Simulation summary

We ran r2SCAN on MgNi2H3 (Cmce, #64) and found that its average interband dielectric loss factor ε″ over the 800–2500 nm band is 7.1.
When Cu2Si (Immm, #71) is calculated with r2SCAN, the average interband dielectric loss factor ε″ over the 800–2500 nm band is 48.
We ran r2SCAN on ScCo2B6 (Immm, #71) and found that its average interband dielectric loss factor ε″ over the 800–2500 nm band is 23.
We ran r2SCAN on Zr3Pd2Al7 (R-3m, #166) and found that its average interband dielectric loss factor ε″ over the 800–2500 nm band is 30.
We ran r2SCAN on La2In3Sn3 (Pmmm, #47) and found that its average interband dielectric loss factor ε″ over the 800–2500 nm band is 47.
When Sr2In3Al (Cm, #8) is calculated with r2SCAN, the average interband dielectric loss factor ε″ over the 800–2500 nm band is 27.
We ran r2SCAN on BaRu4Si4 (P42/n, #86) and found that its average interband dielectric loss factor ε″ over the 800–2500 nm band is 15.
When Co2SnP (Pmmn, #59) is calculated with r2SCAN, the average interband dielectric loss factor ε″ over the 800–2500 nm band is 28.
When Rh6Ga5Ge (Cmmm, #65) is calculated with r2SCAN, the average interband dielectric loss factor ε″ over the 800–2500 nm band is 21.
When Mo12Ge3Si (Pmmm) is calculated with r2SCAN, the average interband dielectric loss factor ε″ over the 800–2500 nm band is 37.
We ran r2SCAN on Zr2N (I41/amd) and found that its average interband dielectric loss factor ε″ over the 800–2500 nm band is 33.
We ran r2SCAN on Ta2VRu (P4/mmm, #123) and found that its average interband dielectric loss factor ε″ over the 800–2500 nm band is 45.